Computed values

DFT (PBE) run on monoclinic GeSiCSn (Cm, monoclinic) finished: cell volume V = 301.2 Å³, number of atoms in the cell = 16
DFT (PBE) run on monoclinic In2Si2O7 (C2/m, monoclinic) finished: cell volume V (22 atoms) = 272.8 Å³
DFT (r2SCAN) run on rhombohedral BeKB3O6 (R3, rhombohedral) finished: cell volume V (hexagonal axes) = 410.5 Å³, number of atoms in the cell = 33
DFT (LDA) run on orthorhombic PbSnSi2O8 (Cmmm, orthorhombic) finished: cell volume V = 241.8 Å³, number of atoms in the cell = 24
DFT (PBE) run on hexagonal Fe3Re (P6_3/mmc, hexagonal) finished: cell volume V (8 atoms) = 90.57 Å³, volume per atom = 11.32 Å³
DFT (r2SCAN) run on tetragonal SnGa3Ag12 (P4/mmm, tetragonal) finished: cell volume V = 279.0 Å³, number of atoms in the cell = 16
CHGNet 0.3.0 (machine-learned potential) run on rhombohedral GaAgMgBa (R3m, rhombohedral) finished: cell volume V (hexagonal axes) = 342.3 Å³, number of atoms in the cell = 12, volume per atom = 28.52 Å³
r²SCAN+rVV10 run on Ni5O8 (F-43m) (remark: doubtful) finished: cell volume V = 506.1 Å³, number of formula units Z = 4
DFT (r2SCAN) run on monoclinic Hg2Mg3SeTe4 (Cm, monoclinic) finished: cell volume V = 659.7 Å³, number of atoms in the cell = 20, volume per atom = 32.99 Å³
PET-OMat-S (machine-learned potential) run on K3TaSeTe3 (R3m) finished: cell volume V (hexagonal axes) = 942.6 Å³, number of atoms in the cell = 24, volume per atom = 39.28 Å³
DFT (PBEsol) run on tetragonal CuW2Ta3 (P4/mmm, tetragonal) finished: cell volume V = 95.71 Å³, number of formula units Z = 1
DFT (PBE) run on Sc4InN5 (R-3m) finished: cell volume V (hexagonal axes, 30 atoms) = 355.0 Å³, volume per atom = 11.83 Å³
MACE-MPA-0 (machine-learned potential) run on Ti3Ni5 (Cmmm) (remark: doubtful: it relaxed to a cell whose proportions differ from the given one's by over 8%) finished: cell volume V (Z = 2) = 203.0 Å³
PET-OMat-S (machine-learned potential) run on rhombohedral In4P2NSb (R3m, rhombohedral) finished: cell volume V (hexagonal axes) = 619.5 Å³, number of atoms in the cell = 24
DFT (PBEsol) run on tetragonal AlCo2SiGe2 (P-4m2, tetragonal) finished: cell volume V (6 atoms) = 83.37 Å³
r²SCAN+U run on CrF3 (P6322) finished: cell volume V (Z = 2) = 88.00 Å³
SevenNet-0 (machine-learned potential) run on rhombohedral Al2Ga4PSb5 (R3, rhombohedral) finished: cell volume V (hexagonal axes, 36 atoms) = 1028 Å³
PET-OMat-S (machine-learned potential) run on cubic Pb4SeS3 (Pm-3m, cubic) finished: cell volume V = 223.0 Å³, number of formula units Z = 1
PET-MAD-S 1.6 (machine-learned potential) run on LaYO3 (P3m1) finished: cell volume V = 74.92 Å³, number of atoms in the cell = 5
hybrid DFT (HSE06) run on triclinic Al3LuCaO7 (P-1, triclinic) finished: cell volume V (Z = 2) = 342.7 Å³
DFT (r2SCAN) run on tetragonal Ni2Ta4ZnCu9S16 (I-42m, tetragonal) finished: cell volume V = 1315 Å³, number of formula units Z = 2
DFT (r2SCAN) run on ZrTi2O (Cmmm) finished: cell volume V (Z = 2) = 118.8 Å³
DFT (r2SCAN) run on Ag2As3Se6 (C2/m) finished: cell volume V = 494.8 Å³, number of atoms in the cell = 22
rMS-RPBEl run on orthorhombic WIrO5 (Amm2, orthorhombic) finished: cell volume V = 186.5 Å³, number of atoms in the cell = 14
DFT (PBEsol) run on cubic Pb3SnTe4 (Pm-3m, cubic) finished: cell volume V (Z = 1) = 261.6 Å³, volume per atom = 32.70 Å³
MACE-MPA-0 (machine-learned potential) run on rhombohedral ZnHgCd2S4 (R3m, rhombohedral) finished: cell volume V (hexagonal axes) = 598.9 Å³, number of formula units Z = 3
SevenNet-0 (machine-learned potential) run on rhombohedral TiSnMn2O6 (R3, rhombohedral) finished: cell volume V (hexagonal axes, 30 atoms) = 358.1 Å³, volume per atom = 11.94 Å³
r²SCANh run on trigonal Mg2BaSb2 (P-3m1, trigonal) finished: cell volume V = 162.3 Å³, number of formula units Z = 1, volume per atom = 32.46 Å³
DFT (r2SCAN) run on rhombohedral SrSi2 (R-3m, rhombohedral) finished: cell volume V (hexagonal axes, Z = 6) = 434.8 Å³
SCAN+rVV10 run on rhombohedral InYSSe (R3m, rhombohedral) finished: cell volume V (hexagonal axes, 12 atoms) = 328.9 Å³
DFT (PBEsol) run on hexagonal Bi2CdHf6 (P-62m, hexagonal) finished: cell volume V = 199.0 Å³, number of atoms in the cell = 9
DFT (LDA) run on InGaAl3N5 (Imm2) finished: cell volume V = 225.7 Å³, number of formula units Z = 2